[r²SCAN+U] CrCaKF₆ (P3̄1c): energy above hull = 37 meV/atom, density = 2.73 g/cm³
[r²SCAN+U+rVV10] RbNaCoBr4 (P21/m): energy above hull = 26 meV/atom, density = 3.72 g/cm³
[DFT-r2SCAN] Sn₃PO₄F₃ (R3): energy above hull = 0.0 meV/atom, cohesive energy = 4.64 eV/atom, density = 4.41 g/cm³, formation energy with spin-orbit coupling = -2.161 eV/atom
[r²SCAN+rVV10] vacancy-ordered double perovskite thallium hexachlorozirconate (Fm3̄m): energy above hull = 0.0 meV/atom, cohesive energy = 3.88 eV/atom, density = 4.85 g/cm³, formation energy with spin-orbit coupling = -1.778 eV/atom [lab value: density = 4.65 g/cm³]
[r²SCAN+rVV10] Zn₂RhSr₈ (C2/m): energy above hull = 90 meV/atom, cohesive energy = 2.32 eV/atom, density = 3.27 g/cm³
[r²SCAN+U] CeNb6Cl18 (R-3): energy above hull = 0.0 meV/atom, density = 3.28 g/cm³
[r²SCAN+rVV10] Cs6TiS4 (P63mc): energy above hull = 32 meV/atom, cohesive energy = 3.32 eV/atom, density = 3.88 g/cm³
[r²SCAN+rVV10] InMgRbBr₄ (P2₁/m): energy above hull = 51 meV/atom, cohesive energy = 3.08 eV/atom, density = 3.79 g/cm³